DFT results

r2SCAN meta-GGA gives NiCr$_3$O$_7$ [R$\bar{3}$, rhombohedral] (remark: another spin order may be lower) a net magnetic moment of 8.01 μB/formula unit.
revTPSS gives VTi2Si2C5 [P3m1] (remark: another spin order may be lower) a magnetic moment of 0.57 μB/formula unit.
optB86b-vdW gives PbO [R3m] a total magnetic moment of 0.00 μB/formula unit.
r2SCAN meta-GGA gives KNa$_3$WO$_5$ [C2/m, monoclinic] a total magnetic moment of 0.00 μB/formula unit.
HSE06 hybrid DFT gives PbBiO$_2$(NO$_3$) [C222$_1$, orthorhombic] a total magnetic moment per formula unit of 0.00 Bohr magnetons.
TASK predicts that Co$_3$Ga [Immm, orthorhombic] has a total spin moment per formula unit of 5.22 μB.
r2SCAN meta-GGA gives SrCa$_2$Rh [Pnma, orthorhombic] a net magnetic moment of 0.00 μB per formula unit.
HSE06 hybrid DFT gives MgMnSSe [R3m, rhombohedral] (remark: not the ground state) a net moment per formula unit of 5.0 μB.
r2SCAN meta-GGA gives Hf$_2$IrCu [Fm$\bar{3}$m, cubic] a net moment of 0.00 μB/formula unit.
r2SCAN+rVV10 gives ScIBr [P6$_3$mc, hexagonal] (remark: the magnetic order is undecided) a total magnetic moment of 0.00 μB/formula unit.
r2SCAN+U gives UTa2O7 [Imma] a magnetic moment of 0.00 μB per formula unit.
r2SCAN meta-GGA gives FeV$_2$Se$_4$ [Cm, monoclinic] a net magnetic moment of 0.00 μB per formula unit.